First-principles data

C16H8F3NS3 (P-1, no. 2) | r2SCAN+rVV10 | shortest C–H bond length: 1.08 Å | shortest C–N bond length: 1.31 Å | shortest C–F bond length: 1.34 Å | smallest carbon–carbon separation d_min: 1.38 Å | shortest C–S bond length: 1.71 Å
ZrCo5B2 (Immm, no. 71) | DFT-r2SCAN | shortest Co–B bond length: 2.08 Å | shortest Zr–B bond length: 2.62 Å
Zr2Ni2As3 (C2/m, no. 12) | DFT-r2SCAN | shortest Ni–As bond length: 2.31 Å | shortest Zr–As bond length: 2.73 Å
CaMg8Ga4 (I4/mmm, no. 139) | DFT-r2SCAN | smallest gallium–gallium separation d_min: 2.84 Å | shortest Mg–Ga bond length: 2.85 Å | smallest magnesium–magnesium separation d_min: 2.95 Å | shortest Ca–Mg bond length: 3.41 Å
Sr4CaTe5 (I4/mmm, no. 139) | r2SCAN+rVV10 | shortest Ca–Te bond length: 3.21 Å | shortest Sr–Te bond length: 3.26 Å
NaGeBr3 (R3c, no. 161) | r2SCAN+rVV10 | shortest Ge–Br bond length: 2.57 Å | shortest Na–Br bond length: 2.95 Å
Sr3AuAl3Si2 (P-62m, no. 189) | DFT-r2SCAN | shortest Al–Si bond length: 2.83 Å | shortest Au–Al bond length: 2.85 Å | shortest Sr–Au bond length: 3.08 Å
Ti5ZnIn2 (I4/mmm, no. 139) | DFT-r2SCAN | smallest titanium–titanium separation d_min: 2.86 Å | shortest Ti–Zn bond length: 2.86 Å | smallest indium–indium separation d_min: 2.89 Å
MnFe2Ir (I4/mmm, no. 139) | DFT-r2SCAN | smallest iron–iron separation d_min: 2.60 Å | shortest Mn–Ir bond length: 2.60 Å
LaPd5In2 (Immm, no. 71) | DFT-r2SCAN | shortest Pd–In bond length: 2.67 Å | shortest La–Pd bond length: 2.89 Å
TiMo2NiP4 (P-3m1, no. 164) | DFT-r2SCAN | shortest Ni–P bond length: 2.29 Å | shortest Mo–P bond length: 2.44 Å | shortest Ti–P bond length: 2.50 Å
La4FeOS6 (Cm, no. 8) | DFT-r2SCAN | shortest Fe–S bond length: 2.18 Å | shortest La–O bond length: 2.36 Å | shortest La–S bond length: 2.84 Å
ordered inverse spinel magnesium gallate (P4122, no. 91) | DFT-r2SCAN | shortest Ga–O bond length: 1.86 Å | shortest Mg–O bond length: 2.04 Å
KLaMo2O8 (P-3m1) | DFT-r2SCAN | shortest Mo–O bond length: 1.72 Å | shortest La–O bond length: 2.40 Å | shortest K–O bond length: 2.87 Å
CaBi3Se6 (P21/m, no. 11) | r2SCAN+rVV10 | shortest Bi–Se bond length: 2.76 Å | shortest Ca–Se bond length: 3.02 Å
Ta3Al (Cmcm, no. 63) | DFT-r2SCAN | shortest Ta–Al bond length: 2.77 Å | smallest tantalum–tantalum separation d_min: 2.82 Å